- kieserite-type MgSeO4·H2O in No. 15, at 300 K: r2SCAN ρc_v 2.34 MJ/(m³ K)
- GaCrSe3 in Pnma, at 300 K: r2SCAN intragranular κ_lat along the a axis (grain size 100 nm) 1.9 W/(m·K), lattice contribution to the thermal conductivity along b within one grain of size 100 nm 10 W/(m·K), κ_L along c in a single 100 nm grain 2.2 W/(m·K)
- CaAg2Zn10 in No. 69: r2SCAN electronic density of states at the Fermi level N(E_F) 0.35 per eV per atom
- Pt3AuSb8 in No. 148: r²SCAN+rVV10 volume 23.2 A^3/atom